First-principles data

Q: What does r2SCAN+U give for FeScO3 (P63cm)?
A: The E(lowest non-altermagnetic order) − E(lowest altermagnetic order) is 0.0 meV per magnetic atom.